Simulation summary

With r2SCAN with HSE06 band edges, we obtain for N on O's site in CeSiO4 in I41/amd (in the growth that favours it most) a formation energy with Fermi level in mid gap of 3.58 eV.
With HSE06+D3, we obtain for the potassium indium sulfide KInS2 in I4/mcm an energy of formation of -1.13 eV per atom.
Calculations on holes in Ca4Sb2S in I-42d with r2SCAN+SOC yield a highest power factor over relaxation time (with a coefficient of at least 100 microvolt per K, 300 K) of 2.7 ×10¹⁰ W/(m K² s).
With r2SCAN meta-GGA, we obtain for the strontium zirconium nitride SrZrN2 in P4/nmm a bulk modulus of 116 GPa.
Calculations on the rubidium lithium aluminum antimonide Rb2LiAlSb2 in Ibam with r2SCAN+rVV10 yield a quadrupole coupling size (Li) of 0.082 MHz, a highest NQR line (Li) of 0.043 MHz, a field gradient Vzz (Al) of 0.33 ×10²¹ V/m², a field gradient's asymmetry (Al) of 0.03, a quadrupole coupling size (Al) of 1.17 MHz and a highest NQR line (Al) of 0.350 MHz.
With r2SCAN meta-GGA, we obtain for BaCu2Si2 in I4/mmm an interband ε2 (0.5 eV) of 22, an interband ε2 (0.75 eV) of 12, an interband ε2 (1 eV) of 11, an interband ε2 (1.25 eV) of 11, an interband ε2 (1.5 eV) of 11 and an interband ε2 (2 eV) of 10.
With HSE06+SOC, we obtain for electron transport in CsCl-type cadmium oxide a Seebeck coefficient at 600 K (doping 1e+18 per cm³) of -10 μV/K, a Seebeck coefficient at 600 K (doping 1e+19 per cm³) of -13 μV/K and a Seebeck coefficient at 600 K (doping 1e+20 per cm³) of -32 μV/K.
Calculations on Ca3 O1 Si1 in Imma ((001) biaxial strain, ε = +2%) with PET-MAD-S 1.6 (machine-learned potential) yield an energy relative to the unstrained cell of 7.335 meV/atom and a mean in-plane stress, positive in tension of 2.723 GPa.
Calculations on the lanthanum manganese indium sulfide La3MnInS7 in P6_3 (temp. 300 K) with r2SCAN meta-GGA yield a frequency below which heat is carried (50%) of 32 cm-1 and a frequency below which heat is carried (90%) of 72 cm-1.
Calculations on substitutional W on the La site in hexagonal lanthanum oxide in P-3m1 with HSE06 hybrid DFT yield a transition level above valence band (+3/+2) of 3.17 eV, a transition level below conduction band (+3/+2) of 2.11 eV, a transition level above valence band (0/-1) of 4.21 eV, a transition level below conduction band (0/-1) of 1.06 eV, a transition level above valence band (-1/-3) of 4.61 eV and a transition level below conduction band (-1/-3) of 0.67 eV.
Calculations on Ir2Si on Si(111) with r2SCAN with HSE06 band edges (remark: this method failed its lab check) yield an electron barrier of 0.80 eV and a hole barrier of 0.31 eV.
Calculations on ZnInGa5 intermetallic in P4/mmm with r2SCAN meta-GGA yield a unscreened plasma energy of free electrons of 9.07 eV, a least unscreened plasma energy over polarisations of 8.48 eV, a lowest plasmon of 12.97 eV, a plasmonic quality −ε1/ε2 at 633 nm of 1.9, a sunlight absorbed by an opaque piece of 12 % and a daylight through a 10 nm film of 9 %.
Calculations on MnFe3Co4 intermetallic in P4/mmm with r2SCAN meta-GGA yield a site moments (Mn) of 3.34 μB and a site moments (Co) of 1.85 μB.
With r2SCAN meta-GGA, we obtain for NbFe2Ir intermetallic in P4/mmm a unscreened plasma energy of free electrons of 5.40 eV, a least unscreened plasma energy over polarisations of 5.34 eV, a lowest plasmon of 14.85 eV, a sunlight absorbed by an opaque piece of 37 %, a daylight through a 10 nm film of 14 % and a width of hyperbolic range of 0.00 eV.
Calculations on FeIrGa in P-62m with r2SCAN meta-GGA yield a net moment of 1.15 μB per atom.
Calculations on Sc3Pd3Al2 intermetallic in P6_3/mcm with r2SCAN meta-GGA yield an energy of formation of -0.85 eV per atom.
With HSE06 hybrid DFT, we obtain for the rubidium lanthanum magnesium sulfide RbLaMgS3 in Cmcm a calculated least direct gap of 3.98 eV and a calculated band gap with spin-orbit coupling of 3.85 eV.
Calculations on the (100) surface of MgV4O10·4H2O in P-1 (ending in O over H) with r2SCAN+U yield an outer atoms move out from slab middle (O) of -0.12 Å.
Calculations on Bi3 Cl4 La1 O4 in Amm2 with r2SCAN meta-GGA yield a hole mass (along b) of 1.2 m_e, a hole mass (along a) of 1.3 m_e and a hole mass (along c) of 24 m_e.
With r2SCAN+rVV10 with HSE06 band edges, we obtain for the Sb self-interstitial in antimony trisulfide in C2/m (remark: further charges may be stable) a transition level above valence band (+3/+1) of 1.01 eV and a transition level below conduction band (+3/+1) of 0.76 eV.
With r2SCAN meta-GGA, we obtain for MgFeIr2 intermetallic in P4/mmm a sizes of spin moments (with spin-orbit coupling, Fe) of 3.39 μB, a sizes of spin moments (with spin-orbit coupling, Ir) of 0.48 μB and a net spin moment (with spin-orbit coupling) of 4.25 μB per formula unit.
Calculations on Y2CuAg3 in P4mm with r2SCAN meta-GGA yield a wavelength (dip in reflectance) of 720 nm and a reflectance (dip in reflectance) of 46 %.
Calculations on the cesium rubidium hafnium selenide CsRbHfSe3 in C2/c with r2SCAN+rVV10 yield a band centre from the valence band top (filled shells, Se 4p) of -1.75 eV.
Calculations on the lead tin zinc telluride PbSn2ZnTe4 in P4mm with HSE06 hybrid DFT yield a density of states within about 0.2 eV of the Fermi level of 0.097 states/eV per atom.
Calculations on the rubidium thallium indium chloride RbTlInCl6 in P312 with r2SCAN+rVV10 yield a calculated band gap of 0.35 eV.
With DFT (PBEsol), we obtain for the indium sulfide In4S3 in R-3m (remark: doubtful) a density of states within about 0.2 eV of the Fermi level of 0.396 states/eV per atom.
Calculations on calcium antimonide in Pnma with HSE06 hybrid DFT yield an electronic permittivity of 8.64, a refractive index of 2.94, a birefringence of 0.080, a reflectance below the gap of 0.242 and an electronic polarisability of 27.3 Å³ per formula unit.
Calculations on Al2PN in P-4m2 with LAK yield a volume of 15.0 Å³ per atom.
Calculations on Al2 Si1 Te1 in I-42d with perturbation theory (r2SCAN) yield an electronic permittivity, as AMSET was given it of 9.7.
Calculations on Br2 Cs1 H1 in I4/mcm with r2SCAN+rVV10 yield a field gradient Vzz (Cs) of 0.56 ×10²¹ V/m², a field gradient's asymmetry (Cs) of 0.00, a quadrupole coupling size (Cs) of 0.046 MHz, a highest NQR line (Cs) of 0.010 MHz, a field gradient Vzz (H) of 0.50 ×10²¹ V/m² and a field gradient's asymmetry (H) of 0.00.
With PET-MAD-S 1.6 (machine-learned potential), we obtain for La4Cu4O4SSe3 in P4mm (+0.8% uniaxial strain along [110]) a volume of 17.8 Å³ per atom.
With SevenNet-l3i5 (machine-learned potential), we obtain for Fe2Al3Sn intermetallic in Fd-3m a shear modulus (Hill average) of 44.23 GPa, a Young's modulus (Hill average) of 116.2 GPa, an elastic constant C11 of 179.2 GPa, an elastic constant C12 of 65.99 GPa, an elastic constant C44 of 37.47 GPa and a Poisson's ratio (Hill average) of 0.313.